Calculated properties

Task: estimate the r²SCAN+D3(BJ) result for monoclinic Nb2Pt2S7Br [Cm, no. 8] (two widely spaced dopants).
Answer: interaction energy of the pair (negative for attraction) 0.993 eV